First-principles data

compound & space group & functional & Eu-5d N(E$_F$) per eV per Eu atom & Eu-4f N(E$_F$) per eV per Eu atom & Cd-4d N(E$_F$) per eV per Cd atom & Sn-5s N(E$_F$) per eV per Sn atom & Sn-5p N(E$_F$) per eV per Sn atom \\
\hline
EuCdSn & #186 & r2SCAN & 0.14 & 0.16 & 0.004 & 0.003 & 0.085 \\